Formula  Space group  Case  Functional  Result  lab value
Cu2TiO4  No. 12  -  r²SCAN  E_f -1.67 eV/atom  -
lithium hexafluorobismuthate  No. 148  at 300 K  r²SCAN  a-axis lattice thermal conductivity 1.7 W/(m K); lattice thermal conductivity along the b axis 1.7 W/(m K); c-axis lattice thermal conductivity 2.0 W/(m K)  -
barium metastannate  No. 148  -  BLYP+D3  theoretical energy band gap 2.36 eV  BaSnO3 (Pm-3m): band gap = 3.0 eV
SrO (100)/In2O3 (100) interface  -  -  r2SCAN+rVV10  shortest film–substrate distance 2.03 Å  -